Sr7Pd2Ag2 (Imm2)
functional: r2SCAN
plasma frequency: 2.63 eV
rms Fermi velocity: 4.08 ×10⁵ m/s
resistivity times mean free path: 30.6 ×10⁻¹⁶ Ω m²
lowest plasma frequency: 2.49 eV
highest plasma frequency: 2.71 eV
resistivity times mean free path along best axis: 27.7 ×10⁻¹⁶ Ω m²

Sn₅Mg₄ (I4/mmm, tetragonal)
functional: r2SCAN
plasma frequency: 6.98 eV
rms Fermi velocity: 10.1 ×10⁵ m/s
resistivity times mean free path: 10.9 ×10⁻¹⁶ Ω m²
lowest plasma frequency: 6.64 eV
highest plasma frequency: 7.63 eV
resistivity times mean free path along best axis: 9.67 ×10⁻¹⁶ Ω m²

CoNi14Ga (Amm2)
functional: r2SCAN
plasma frequency: 4.94 eV
rms Fermi velocity: 2.99 ×10⁵ m/s
resistivity times mean free path: 8.52 ×10⁻¹⁶ Ω m²
lowest plasma frequency: 4.59 eV
highest plasma frequency: 5.12 eV
resistivity times mean free path along best axis: 7.43 ×10⁻¹⁶ Ω m²

Ca2Au5Si2 (P4/mmm)
functional: r2SCAN
plasma frequency: 5.42 eV
rms Fermi velocity: 8.70 ×10⁵ m/s
resistivity times mean free path: 15.1 ×10⁻¹⁶ Ω m²
lowest plasma frequency: 5.03 eV
highest plasma frequency: 5.60 eV
resistivity times mean free path along best axis: 14.2 ×10⁻¹⁶ Ω m²

In3Ga3Bi (R-3)
functional: r2SCAN
plasma frequency: 6.12 eV
rms Fermi velocity: 9.51 ×10⁵ m/s
resistivity times mean free path: 13.4 ×10⁻¹⁶ Ω m²
lowest plasma frequency: 5.94 eV
highest plasma frequency: 6.46 eV
resistivity times mean free path along best axis: 12.6 ×10⁻¹⁶ Ω m²

Ti4N3 (C2/m)
functional: r2SCAN
plasma frequency: 3.62 eV
rms Fermi velocity: 3.81 ×10⁵ m/s
resistivity times mean free path: 14.9 ×10⁻¹⁶ Ω m²
lowest plasma frequency: 3.24 eV
highest plasma frequency: 4.05 eV
resistivity times mean free path along best axis: 12.2 ×10⁻¹⁶ Ω m²

PdCu₃O₆ (P2/m, monoclinic)
functional: r2SCAN
plasma frequency: 1.92 eV
rms Fermi velocity: 2.54 ×10⁵ m/s
resistivity times mean free path: 38.6 ×10⁻¹⁶ Ω m²
lowest plasma frequency: 1.14 eV
highest plasma frequency: 2.42 eV
resistivity times mean free path along best axis: 27.7 ×10⁻¹⁶ Ω m²

Mo₆AuSe₆ (C2/m, monoclinic)
functional: r2SCAN+rVV10
plasma frequency: 1.44 eV
rms Fermi velocity: 2.02 ×10⁵ m/s
resistivity times mean free path: 61.4 ×10⁻¹⁶ Ω m²
lowest plasma frequency: 0.58 eV
highest plasma frequency: 2.06 eV
resistivity times mean free path along best axis: 38.9 ×10⁻¹⁶ Ω m²

AuCrY₂C (P4/mmm, tetragonal)
functional: r2SCAN
plasma frequency: 3.77 eV
rms Fermi velocity: 5.58 ×10⁵ m/s
resistivity times mean free path: 20.0 ×10⁻¹⁶ Ω m²
lowest plasma frequency: 3.17 eV
highest plasma frequency: 4.75 eV
resistivity times mean free path along best axis: 13.4 ×10⁻¹⁶ Ω m²

Ir2AuGa2 (P4/mbm)
functional: r2SCAN
plasma frequency: 4.84 eV
rms Fermi velocity: 5.71 ×10⁵ m/s
resistivity times mean free path: 12.9 ×10⁻¹⁶ Ω m²
lowest plasma frequency: 4.60 eV
highest plasma frequency: 5.29 eV
resistivity times mean free path along best axis: 10.4 ×10⁻¹⁶ Ω m²

Ni14GaAs (P4/mmm)
functional: r2SCAN
plasma frequency: 3.66 eV
rms Fermi velocity: 2.17 ×10⁵ m/s
resistivity times mean free path: 10.9 ×10⁻¹⁶ Ω m²
lowest plasma frequency: 3.36 eV
highest plasma frequency: 3.80 eV
resistivity times mean free path along best axis: 10.5 ×10⁻¹⁶ Ω m²

In₃Au₂Ca₃ (P6̄2m, hexagonal)
functional: r2SCAN
plasma frequency: 5.20 eV
rms Fermi velocity: 7.74 ×10⁵ m/s
resistivity times mean free path: 15.4 ×10⁻¹⁶ Ω m²
lowest plasma frequency: 5.12 eV
highest plasma frequency: 5.37 eV
resistivity times mean free path along best axis: 13.4 ×10⁻¹⁶ Ω m²

PtAgSbO₆ (P3̄1c, trigonal)
functional: r2SCAN
plasma frequency: 0.85 eV
rms Fermi velocity: 1.22 ×10⁵ m/s
resistivity times mean free path: 88.3 ×10⁻¹⁶ Ω m²
lowest plasma frequency: 0.65 eV
highest plasma frequency: 0.94 eV
resistivity times mean free path along best axis: 74.4 ×10⁻¹⁶ Ω m²

Zn₁₃Eu (Fm3̄c, cubic)
functional: r2SCAN
plasma frequency: 3.60 eV
rms Fermi velocity: 6.67 ×10⁵ m/s
resistivity times mean free path: 28.0 ×10⁻¹⁶ Ω m²
spin polarisation of current: 3 %

praseodymium bismuthide (Fm3̄m, cubic)
functional: r2SCAN+rVV10
plasma frequency: 2.26 eV
rms Fermi velocity: 7.53 ×10⁵ m/s
resistivity times mean free path: 73.9 ×10⁻¹⁶ Ω m²

ZrAu4Al3 (R-3m)
functional: r2SCAN
plasma frequency: 4.66 eV
rms Fermi velocity: 6.75 ×10⁵ m/s
resistivity times mean free path: 17.9 ×10⁻¹⁶ Ω m²
lowest plasma frequency: 3.84 eV
highest plasma frequency: 5.02 eV
resistivity times mean free path along best axis: 16.1 ×10⁻¹⁶ Ω m²

Ni₄MnY₂Ge₃ (P4̄m2, tetragonal)
functional: r2SCAN
plasma frequency: 2.75 eV
rms Fermi velocity: 2.72 ×10⁵ m/s
resistivity times mean free path: 18.9 ×10⁻¹⁶ Ω m²
lowest plasma frequency: 1.54 eV
highest plasma frequency: 3.19 eV
resistivity times mean free path along best axis: 14.2 ×10⁻¹⁶ Ω m²

PdThLiGe₂ (I4̄m2, tetragonal)
functional: r2SCAN
plasma frequency: 3.65 eV
rms Fermi velocity: 6.02 ×10⁵ m/s
resistivity times mean free path: 23.0 ×10⁻¹⁶ Ω m²
lowest plasma frequency: 3.39 eV
highest plasma frequency: 3.78 eV
resistivity times mean free path along best axis: 22.6 ×10⁻¹⁶ Ω m²

MnPtRhO6 (P-31c)
functional: r2SCAN
plasma frequency: 0.98 eV
rms Fermi velocity: 1.08 ×10⁵ m/s
resistivity times mean free path: 58.6 ×10⁻¹⁶ Ω m²
lowest plasma frequency: 0.96 eV
highest plasma frequency: 0.99 eV
resistivity times mean free path along best axis: 58.3 ×10⁻¹⁶ Ω m²

Zr₄GeN₂ (Cmcm, orthorhombic)
functional: r2SCAN
plasma frequency: 2.98 eV
rms Fermi velocity: 3.66 ×10⁵ m/s
resistivity times mean free path: 21.9 ×10⁻¹⁶ Ω m²
lowest plasma frequency: 2.33 eV
highest plasma frequency: 3.72 eV
resistivity times mean free path along best axis: 14.8 ×10⁻¹⁶ Ω m²

Pt₂Ni₉Co (P4/mmm, tetragonal)
functional: r2SCAN
plasma frequency: 5.95 eV
rms Fermi velocity: 3.65 ×10⁵ m/s
resistivity times mean free path: 6.91 ×10⁻¹⁶ Ω m²
lowest plasma frequency: 5.94 eV
highest plasma frequency: 5.96 eV
resistivity times mean free path along best axis: 6.83 ×10⁻¹⁶ Ω m²

antiperovskite Pr3InN (Pm-3m)
functional: r2SCAN+rVV10
plasma frequency: 3.19 eV
rms Fermi velocity: 5.37 ×10⁵ m/s
resistivity times mean free path: 25.8 ×10⁻¹⁶ Ω m²

CuPd₁₅Fe₄ (P4/mmm, tetragonal)
functional: r2SCAN
plasma frequency: 5.31 eV
rms Fermi velocity: 4.96 ×10⁵ m/s
resistivity times mean free path: 11.8 ×10⁻¹⁶ Ω m²
lowest plasma frequency: 5.18 eV
highest plasma frequency: 5.37 eV
resistivity times mean free path along best axis: 10.8 ×10⁻¹⁶ Ω m²

AlAu₄Mg₃ (P4/mmm, tetragonal)
functional: r2SCAN
plasma frequency: 8.08 eV
rms Fermi velocity: 12.9 ×10⁵ m/s
resistivity times mean free path: 9.94 ×10⁻¹⁶ Ω m²
lowest plasma frequency: 7.83 eV
highest plasma frequency: 8.20 eV
resistivity times mean free path along best axis: 9.65 ×10⁻¹⁶ Ω m²